Computed values

B2 ScAl; SevenNet-0 (machine-learned potential); mean atomic volume: 19.4 Å3/atom
tetragonal Na2SrSbH (No. 127); r2SCAN+rVV10; conduction-band density of states effective mass: 0.73 m_e; electron effective mass in the lightest direction: 0.39 m_e; m*e along the heaviest axis: 0.45 m_e; splitting between the lowest and next conduction bands at the conduction band minimum: 0.00 eV; hole DOS mass: 0.91 m_e; hole effective mass in the lightest direction: 0.26 m_e
UMnSiN (P4/nmm); r2SCAN+rVV10; mean atomic volume: 15.5 Å3/atom
orthorhombic TlIn3AsP3 (No. 25); r2SCAN with spin-orbit coupling; r²SCAN valence-band split-off gap Δso: 0.210 eV; r²SCAN spin-splitting energy ΔE at the VBM: 0.000 meV; αR (VBM, r2SCAN): 0.10 eV Å; r²SCAN VB-edge uniaxial spin fraction: 59 %; r²SCAN-calculated overall uniaxial share of spin polarisation at the valence band edge: 53 %